Computed values

When V<sub>2</sub>Fe (P-3m1, No. 164) is calculated with DFT (PBEsol), the cell volume V (6 atoms) is 70.20 Å³ and the volume per atom is 11.70 Å³.
We ran DFT (PBEsol) on Bi<sub>2</sub>ThHfO<sub>7</sub> (Cmcm, No. 63) and found that its cell volume (44 atoms) is 639.8 Å³.